Calculated properties

SnBi<sub>6</sub>Se<sub>10</sub>(0001) surface (R-3m, No. 166), top layer Se, then Bi, Se, Bi, Se, Se, Bi, Se and Sn; r²SCAN+rVV10; cleavage energy: 19.3 meV/Å²; tensile surface stress averaged over directions: 0.2 N/m
C2H7FeO8P (P21/c), (010) surface, ending in H over O; r²SCAN+U+rVV10; cleavage energy: 58.7 meV/Å²; filled surface states above valence top: 0.11 eV; tensile surface stress averaged over directions: 0.3 N/m
Sb<sub>2</sub>Se<sub>3</sub>(100) surface (C2/m, No. 12), top layer Se, then Sb; r²SCAN+rVV10; cleavage energy: 25.3 meV/Å²; tensile surface stress averaged over directions: 0.0 N/m
CuSbS<sub>3</sub>(0001) surface (R-3, No. 148), top layer 3 S, then Cu; r²SCAN+rVV10; cleavage energy: 22.2 meV/Å²; tensile surface stress averaged over directions: 0.1 N/m
SiSeS (P21/c), (100) surface, ending in Se over S; r²SCAN+rVV10; cleavage energy: 14.1 meV/Å²; tensile surface stress averaged over directions: 0.0 N/m